Calculated properties

r2SCAN+SOC run on BaZnB2O5 (C2), electrons finished: thermopower at 900 K for a doping level of 1e+18 cm⁻³ = -554 μV K⁻¹, thermopower at 900 K for a doping level of 1e+19 cm⁻³ = -357 μV K⁻¹, thermopower at 900 K for a doping level of 1e+20 cm⁻³ = -172 μV K⁻¹
r2SCAN+SOC run on TiSnO₄ (I4₁md, no. 109), conduction electrons finished: thermopower at 900 K for a doping level of 1e+18 cm⁻³ = -670 μV K⁻¹, thermopower at 900 K for a doping level of 1e+19 cm⁻³ = -472 μV K⁻¹, thermopower at 900 K for a doping level of 1e+20 cm⁻³ = -279 μV K⁻¹, thermopower at 900 K for a doping level of 1e+21 cm⁻³ = -119 μV K⁻¹
HSE06+SOC run on SnO(SO₄) (C2/c, no. 15), mobile holes (h⁺) (remark: The holes are so heavy that they may hop rather than move in bands, which the calculation assumes) finished: thermopower at 900 K for a doping level of 1e+18 cm⁻³ = 835 μV K⁻¹, thermopower at 900 K for a doping level of 1e+19 cm⁻³ = 636 μV K⁻¹, thermopower at 900 K for a doping level of 1e+20 cm⁻³ = 438 μV K⁻¹, thermopower at 900 K for a doping level of 1e+21 cm⁻³ = 237 μV K⁻¹
HSE06+SOC run on ordered ZnSe₀.₇₅S₀.₂₅ (R3m, no. 160), conduction electrons finished: thermopower at 900 K for a doping level of 1e+18 cm⁻³ = -401 μV K⁻¹, thermopower at 900 K for a doping level of 1e+19 cm⁻³ = -212 μV K⁻¹, thermopower at 900 K for a doping level of 1e+20 cm⁻³ = -73 μV K⁻¹
HSE06+SOC run on cubic K₂NaYF₆, conduction electrons finished: thermopower at 900 K for a doping level of 1e+18 cm⁻³ = -561 μV K⁻¹, thermopower at 900 K for a doping level of 1e+19 cm⁻³ = -364 μV K⁻¹, thermopower at 900 K for a doping level of 1e+20 cm⁻³ = -178 μV K⁻¹
r2SCAN+SOC run on ordered Bi₂Te₁.₅S₁.₅ (R3m, no. 160), conduction electrons (remark: The undoped crystal's own electrons and holes change the coefficient by 10 μV/K or more up to 10¹⁹ per cm³ at 300 K, up to 10²⁰ at 600 K and up to 10²⁰ at 900 K, and the second set's often at heavier doping and lower temperature too. Those values, of which some even have their sign reversed, hang on the gap, and on giving electrons and holes the same relaxation time. r2SCAN usually makes a gap too narrow. HSE06 gives these bands a gap of 0.03 eV) finished: thermopower at 900 K for a doping level of 1e+20 cm⁻³ = -87 μV K⁻¹
r2SCAN+SOC run on ZnInGaSe4 (I-4), holes finished: thermopower at 900 K for a doping level of 1e+18 cm⁻³ = 700 μV K⁻¹, thermopower at 900 K for a doping level of 1e+19 cm⁻³ = 502 μV K⁻¹, thermopower at 900 K for a doping level of 1e+20 cm⁻³ = 309 μV K⁻¹, thermopower at 900 K for a doping level of 1e+21 cm⁻³ = 146 μV K⁻¹
r2SCAN+SOC run on huntite-type YGa3(BO3)4 (R32), holes (remark: The holes are so heavy that they may hop rather than move in bands, which the calculation assumes) finished: thermopower at 900 K for a doping level of 1e+18 cm⁻³ = 813 μV K⁻¹, thermopower at 900 K for a doping level of 1e+19 cm⁻³ = 614 μV K⁻¹, thermopower at 900 K for a doping level of 1e+20 cm⁻³ = 416 μV K⁻¹, thermopower at 900 K for a doping level of 1e+21 cm⁻³ = 215 μV K⁻¹